Calculated properties

compound & symmetry & method & computed band gap in one spin channel [eV] \\
\hline
Cu2AsF6 & C2/c & DFT-HSE06 & 4.95 \\
CaLaFe$_2$O$_6$ & No. 31 & DFT-HSE06 & 2.88 \\
PuFeZn$_2$H$_8$ & No. 164 & DFT-HSE06 & 3.37 \\
Na$_3$RhPu$_3$S$_8$ & No. 166 & DFT-HSE06 & 2.63 \\
BaLaMnSe$_4$ & No. 63 & DFT-HSE06 & 1.67 \\
Rb$_2$Ce$_3$O$_6$ & No. 12 & DFT-HSE06 & 5.47 \\
Mn4AuS8 & F-43m & DFT-HSE06 & 1.62 \\
Ni3FeSn2(PO4)6 & R3 & DFT-HSE06 & 3.72 \\
Sr$_2$ScTiO$_6$ & No. 12 & DFT-HSE06 & 5.08 \\
Sr₂ZnNbO₆ & P2₁/c & DFT-HSE06 & 5.48 \\